Compound & Symmetry & Functional & Remark & Result \\
\hline
indium(I) chloride & P63/mmc, hexagonal & DFT-HSE06 & - & conventional cell volume (4 atoms) 165.2 Å³ \\
InGa3AsSb3 & Cm & DFT-PBEsol & - & volume of the unit cell 363.5 Å³; number of formula units Z 2 \\
YNbIr2Sb2 & Pmn21, orthorhombic & DFT-PBEsol & - & conventional cell volume (12 atoms) 252.7 Å³; volume per atom 21.06 Å³ \\
MnGeP2 & I-42d & SCAN & - & cell volume V 326.9 Å³; number of atoms in the cell 16 \\
ordered Al2Se0.5S2.5 & P1, triclinic & DFT-HSE06 & - & unit cell volume 227.8 Å³; number of atoms in the cell 10 \\
Ba2HgS5 & Pnma & DFT-r2SCAN & - & unit-cell volume (32 atoms) 899.2 Å³ \\
Cs2KCrBr6 & Fm-3m, cubic & DFT-PBEsol & - & unit cell volume 1370 Å³; number of atoms in the cell 40 \\
Ti4SbN2S & P-6m2, hexagonal & HSE12s & - & unit cell volume 103.8 Å³; number of formula units Z 1 \\
TaTi4Nb4 & Fmm2, orthorhombic & DFT-r2SCAN & - & unit cell volume 632.8 Å³; number of formula units Z 4; volume per atom 17.58 Å³ \\
Cd5Te4Se & P3m1 & r2SCAN+rVV10 & - & unit cell volume 666.6 Å³; number of formula units Z 2 \\
germanium ditelluride & P-3m1, trigonal & DFT-PBEsol & - & unit cell volume (3 atoms) 80.10 Å³ \\
Tl3Hg2Cl7 & I4/mmm, tetragonal & r2SCAN+rVV10 & - & cell volume (Z = 2) 701.5 Å³; volume per atom 29.23 Å³ \\
Ga4As3P & P-43m, cubic & PBE+D3(BJ) & - & unit cell volume 179.2 Å³; number of formula units Z 1 \\
CsUTiTe5 & Pmma, orthorhombic & PET-OMat-S (machine-learned potential) & - & volume of the unit cell (Z = 2) 567.0 Å³ \\
CsCl-type LaCd & - & DFT-r2SCAN & - & volume of the conventional unit cell 60.90 Å³; number of formula units Z 1; volume per atom 30.45 Å³ \\
CdZn5S6 & P-4m2, tetragonal & Stillinger-Weber (force field) & - & conventional cell volume (Z = 1) 246.7 Å³ \\
wurtz-stannite AgCd2GaS4 & - & HSE06+D3 & - & unit cell volume (Z = 2) 363.2 Å³ \\
GaIn4AsSb4 & R3m, rhombohedral & DFT-r2SCAN & - & volume of the unit cell (hexagonal axes) 983.5 Å³; number of formula units Z 3; volume per atom 32.78 Å³ \\
La2Pd6P & R-3m, rhombohedral & DFT-PBEsol & - & unit cell volume (hexagonal axes, 27 atoms) 484.8 Å³ \\
Ga6AlBN4As4 & P1, triclinic & vdW-DF2 & doubtful: this method may have relaxed the cell to another structure than the given one & cell volume 285.6 Å³; number of atoms in the cell 16 \\
phosphorus trioxide & Fd-3m, cubic & r2SCAN+D3(BJ) & - & unit cell volume (Z = 16) 1316 Å³ \\
MgRhNiIn & F-43m, cubic & DFT-r2SCAN & - & cell volume V (Z = 4) 240.5 Å³ \\
PbSnSTe & P21/m & PET-MAD-S 1.6 (machine-learned potential) & - & unit cell volume (Z = 2) 245.1 Å³; volume per atom 30.64 Å³ \\
AlB2-type yttrium diboride & - & DFT (LDA) & - & unit cell volume (Z = 1) 34.58 Å³ \\
monoclinic CuO & C2/c & r2SCAN+U+rVV10 & - & unit cell volume (Z = 4) 81.84 Å³ \\
Ti2GeSi2 & Immm & DFT-PBEsol & - & unit cell volume (Z = 2) 150.9 Å³ \\
Li2GeMoO6 & R-3, rhombohedral & PET-MAD-S 1.6 (machine-learned potential) & - & unit cell volume (hexagonal axes, 30 atoms) 283.5 Å³ \\
Sr2GeAs2 & P21/c & DFT-r2SCAN & - & volume of the unit cell 559.4 Å³; number of formula units Z 4 \\
PbSiGe2 & P-4m2, tetragonal & PET-OMAD-S (machine-learned potential) & - & cell volume V 103.7 Å³; number of formula units Z 1 \\
Zr8C3N5 & Cm & r2SCAN+rVV10 & - & conventional cell volume 396.0 Å³; number of atoms in the cell 32; volume per atom 12.38 Å³ \\
TaZn7 & Fm-3m, cubic & AM05 & - & volume of the conventional unit cell (Z = 4) 453.7 Å³ \\
Cd2BiSbO6 & R-3, rhombohedral & SevenNet-0 (machine-learned potential) & - & unit cell volume (hexagonal axes) 443.1 Å³; number of formula units Z 3 \\